Simulation summary

Task: estimate the DFT-r2SCAN result for Ca$_2$CuO$_2$F$_2$ (I4/mmm, No. 139) (T = 300 K).
Answer: frequency ω at which the normalized cumulative κ$_L$ of 100 nm grains reaches 50% 148 cm⁻¹ and frequency ω at which the normalized cumulative κ$_L$ of 100 nm grains reaches 90% 302 cm⁻¹

Q: What does full matrix elements in PBEsol, on HSE06's bands give for NaLiMgS$_2$ (P3m1, No. 156)?
A: The μ$_p$ (full-matrix-element calculation) is 4 cm²/Vs.